Formula & Space group & System & Theory & Result & experiment \\
\hline
Ti2NiP2 & P63/mmc & - & DFT-r2SCAN & shear elastic modulus 82.2 GPa; modulus of elasticity 212 GPa; ν 0.29; D$_{calc}$ 5.17 g/cc; modulus of hydrostatic compression 159 GPa; universal anisotropy factor A$_U$ 0.31 & - \\
CsCl-type ThBi & - & - & DFT-r2SCAN & max. atomic moment 0.41 μB; μ$_{0M}$ 0.15 T; magnitude of the spin polarization at the Fermi level 3 %; lowest energy among non-FM spin configurations, referenced to FM 34 meV per magnetic atom & - \\
huntite (CaMg$_3$(CO$_3$)$_4$) & - & Al$_{\mathrm{Mg}}$ center, in the growth that favours it most & r²SCAN with HSE06 band edges & formation energy E$_f$ of the defect with charge +1 for a Fermi level at the top of the valence band -2.60 eV; formation energy E$_f$ of the defect with charge 0 for a Fermi level at the top of the valence band 2.98 eV; formation energy E$_f$ of the defect with charge -1 for a Fermi level at the top of the valence band 8.94 eV; formation energy E$_f$ of the defect with charge -2 for a Fermi level at the top of the valence band 15.01 eV; formation energy E$_f$ of the defect with charge -3 for a Fermi level at the top of the valence band 21.28 eV & - \\
SrTiSi$_2$O$_7$ & P2$_1$/c, No. 14 & - & r²SCAN+rVV10 & average surface energy of the equilibrium crystal shape 1.16 J/m2; percentage of total facet area from the dominant form in the equilibrium morphology 38 %; degree of flatness of the equilibrium particle shape 1.07; elongation of the Wulff shape 1.18; sphericity Ψ of the equilibrium particle shape 0.89; E$_f$ of a 5 nm nanoparticle -3.147 eV per atom & - \\
BiB$_2$AsO$_6$ & P1, No. 1 & - & DD-r²SCANH with spin-orbit coupling & calculated band-gap energy 5.2 eV & - \\
Gd2S3-type Y2O3 & Pnma & +1.6% biaxial strain in the (001) plane & DFT-HSE06 & calculated smallest direct gap 4.273 eV & unstrained Y2O3 (Ia-3): band gap 5.6 eV (approximate) \\
RbMg(CO$_3$)F & P-62m, No. 189 & - & DFT-r2SCAN & maximum phonon frequency 1582 cm^-1; maximum ω$_{LO}$(Γ) 1582 cm^-1; phonon band center 454 cm^-1; Debye characteristic temperature from the first moment of the phonon spectrum 871 K; width of the widest forbidden frequency range between phonon bands 295 cm^-1; zero-point vibrational energy 84.4 meV per atom & - \\
B1 zinc oxide & - & -0.75% uniaxial strain along [001] & DD-r²SCANH & calculated smallest direct gap 4.456 eV & unstrained ZnO (wurtzite, P63mc): band gap 3.4 eV (300 K) \\